monoclinic HfO2 in P21/c, C on O's site next to interstitial F by DFT-HSE06 (remark: C_O–F_i(+3) can rearrange into a lower defect; C_O–F_i can rearrange into a lower defect; F_i can rearrange into a lower defect) -> binding energy (positive if they attract) (Fermi level at mid-gap) 2.20 eV
monoclinic indium gallium zinc oxide InGaZnO4 in No. 10, magnesium incorporated on the zinc sublattice paired with a zinc monovacancy, an ordered alloy by DFT-HSE06 (remark: the host may rearrange around Mg_Zn–v_Zn(+1); a lower state of Mg_Zn–v_Zn(+1) may be missing; the host may rearrange around v_Zn(+1); a lower state of v_Zn(+1) may be missing) -> binding energy (positive if they attract) (Fermi level at the valence band's top) 0.06 eV
ordered Hf0.5Zr0.5O2 in No. 7, scandium incorporated on the hafnium sublattice paired with yttrium incorporated on the hafnium sublattice, an ordered alloy by DFT-r2SCAN -> binding energy (positive if they attract) (Sc_Hf(0) + Y_Hf(0) → Sc_Hf–Y_Hf(0)) 0.06 eV, binding energy (positive if they attract) (Sc_Hf(-1) + Y_Hf(-1) → Sc_Hf–Y_Hf(-2)) -0.14 eV